Q: What does r²SCAN give for VNb<sub>3</sub>Ta (space group Cm, no. 8)?
A: The unit-cell volume is 171.3 Å³ and the number of formula units Z is 2.

Q: What does PBEsol+D3 give for ZnCa<sub>2</sub>As<sub>2</sub> (space group I4/mmm, no. 139)?
A: The unit-cell volume is 262.8 Å³ and the number of formula units Z is 2.

Q: What does PBE+D3(BJ) give for AlB<sub>3</sub>P<sub>4</sub> (space group Imm2, no. 44)?
A: The unit-cell volume is 268.7 Å³, the number of atoms in the cell is 16 and the volume per atom is 16.79 Å³.

Q: What does GGA-PBEsol give for Ni<sub>4</sub>PtSr (space group P-6m2, no. 187)?
A: The unit-cell volume is 89.30 Å³ and the number of formula units Z is 1.

Task: estimate the r²SCAN result for OsTi<sub>6</sub>Sb (space group Pm-3, no. 200).
Answer: unit-cell volume 133.0 Å³ and number of formula units Z 1

Q: What does r2SCAN+rVV10 give for Tl<sub>4</sub>GeSiS<sub>6</sub> (space group P1, no. 1)?
A: The unit-cell volume is 313.3 Å³ and the number of atoms in the cell is 12.

Q: What does GGA-PBEsol give for silver thiophosphate (Ag<sub>3</sub>PS<sub>4</sub>) (space group P-43m, no. 215)?
A: The unit-cell volume is 167.1 Å³ and the number of atoms in the cell is 8.

Q: What does MACE-MPA-0 (machine-learned potential) give for Zr<sub>3</sub>Sr<sub>2</sub>O<sub>8</sub> (space group C2/m, no. 12)?
A: The unit-cell volume (Z = 2) is 414.3 Å³.